LiTaOsSi (F-43m); DFT-PBEsol; me* 0.33 m0
rhombohedral BaTiO3(11-20) grown on orthorhombic SnS(100); r²SCAN+rVV10 with HSE06 band edges; valence-band edge of BaTiO3 above that of SnS -2.77 eV
Rb3LaSc2Te6 (C2/m); r²SCAN+rVV10; formation energy relative to the convex hull 18 meV atom⁻¹; cohesive energy (E_coh) 4.06 eV per atom; mass density 4.82 g/cm3; E_form (SOC) -1.540 eV per atom
Ti2In5 (P4/mbm); DFT-r2SCAN; L* 78; CIELAB a* 1; color parameter b* 2; colour coordinate C* (CIELAB) 2